When the barium copper silver phosphide Ba2CuAgP2 (space group P-6m2) is calculated with r2SCAN+rVV10, the ΔE_hull is 26 meV per atom, the atomisation energy per atom is 4.01 eV per atom, the electronic DOS g(EF) is 0.03 per eV per atom, the band-structure Sommerfeld coefficient γ_band is 0.48 mJ/(mol K²) and the ρ is 5.74 g cm⁻³. When intermetallic Sc3Ag2Al (space group Cmmm) is calculated with r²SCAN, the ΔE_hull is 0.0 meV per atom, the atomisation energy per atom is 3.91 eV per atom, the electronic DOS g(EF) is 0.72 per eV per atom, the band-structure Sommerfeld coefficient γ_band is 10.14 mJ/(mol K²) and the ρ is 5.27 g cm⁻³.